Computed values

- Nb₂CS MAX phase: r2SCAN meta-GGA reflectance at 450 nm 38 %, reflectance at 550 nm 63 %, reflectance at 633 nm 68 %, reflectance at 650 nm 69 %
- Pt₂S₅ (No. 47): r²SCAN+rVV10, from the optical spectrum Drude plasma energy ħω_p 3.37 eV